Simulation summary

Formula  Symmetry  Case  Functional  Result
TiSe2  -  sheet, two layers, parallel, Se over Ti  DFT (LDA)  density of states within about 0.2 eV of the Fermi level 0.305 states/eV per atom
Cd$_2$ZnGe$_3$O$_9$  P-3, #147  -  DFT-r2SCAN  electronic permittivity by r2SCAN 4.15
CaAuSb  P63mc  -  r2SCAN+rVV10  shear modulus 31 GPa; Young's modulus 78 GPa
BaRhH$_3$  Pm-3m, #221  -  DFT-PBEsol  net moment 0.00 μB/atom